DFT results

crystal; symmetry; functional; result
CaScS2; P4/mmm; PET-MAD-S 1.6 (machine-learned potential); "unit-cell volume 80.78 Å³; number of formula units Z 1; volume per atom 20.20 Å³"
boron disulfide; #8; r2SCAN meta-GGA; "unit-cell volume (12 atoms) 274.0 Å³; volume per atom 22.83 Å³"
AgAu2Zn; #123; PET-MAD-S 1.6 (machine-learned potential); "unit-cell volume (Z = 1) 66.71 Å³; volume per atom 16.68 Å³"
manganic chloride; #15; r2SCAN+U+rVV10; unit-cell volume (16 atoms) 345.4 Å³
Heusler GeMnPd2; #225; r2SCAN meta-GGA; unit-cell volume (Z = 4) 236.8 Å³
Ni3PrTb2; #62; DFT (PBE); unit-cell volume (Z = 4) 499.2 Å³
niobium monophosphide; #109; revPBE; "unit-cell volume 129.0 Å³; number of atoms in the cell 8"
Ga2Mo3Nb2Ti; #5; r2SCAN meta-GGA; "unit-cell volume 254.1 Å³; number of atoms in the cell 16"
RuSiSm2; #38; r2SCAN meta-GGA; "unit-cell volume 183.9 Å³; number of formula units Z 2; volume per atom 22.99 Å³"
LaCuNiGe2; P4/nmm; MACE-MPA-0 (machine-learned potential); unit-cell volume (10 atoms) 179.2 Å³
Zr2SnC MAX phase; P63/mmc; MACE-MPA-0 (machine-learned potential); "unit-cell volume 143.5 Å³; number of atoms in the cell 8"
BePt; #123; r2SCAN meta-GGA; "unit-cell volume 22.74 Å³; number of formula units Z 1"
CoCuO6Te2; #14; r2SCAN meta-GGA; "unit-cell volume (20 atoms) 242.8 Å³; volume per atom 12.14 Å³"
B2Ba2HgO6; #166; MACE-MPA-0 (machine-learned potential); "unit-cell volume (hexagonal axes) 485.9 Å³; number of formula units Z 3; volume per atom 14.72 Å³"
Be2SiTa3; #63; r2SCAN meta-GGA; "unit-cell volume (Z = 4) 326.6 Å³; volume per atom 13.61 Å³"
Al3In2P5; #44; DFT (PBEsol); "unit-cell volume 445.0 Å³; number of atoms in the cell 20"
HgNa2SSe3Si; #8; DFT (PBEsol); unit-cell volume (Z = 2) 393.3 Å³
CGaV2; #194; PET-MAD-S 1.6 (machine-learned potential); "unit-cell volume 94.14 Å³; number of formula units Z 2"
HfAuGa; F-43m; r2SCAN meta-GGA; "unit-cell volume (12 atoms) 240.0 Å³; volume per atom 20.00 Å³"
MgPbS4SnZn; #10; CHGNet 0.3.0 (machine-learned potential); "unit-cell volume 169.8 Å³; number of atoms in the cell 8"
F6VZr; #148; r2SCAN+rVV10; unit-cell volume (hexagonal axes, Z = 3) 338.4 Å³
Sn4Si7C; P3m1; r2SCAN+SOC; "unit-cell volume 278.6 Å³; number of formula units Z 1"
Ga2In2Se3Te; #160; r2SCAN+rVV10+SOC; "unit-cell volume (hexagonal axes) 680.4 Å³; number of atoms in the cell 24"
HgNa2Te2; #139; DFT (PBEsol); "unit-cell volume 358.5 Å³; number of atoms in the cell 10; volume per atom 35.85 Å³"